Simulation summary

| Crystal | Space group | Theory | Unsigned quadrupole coupling constant (QCC) of Zn [MHz] | Highest ν_NQR(Zn) [MHz] |
|---|---|---|---|---|
| LaPt2Zn3 | P6/mmm | DFT (r2SCAN) | 24.1 | 6.81 |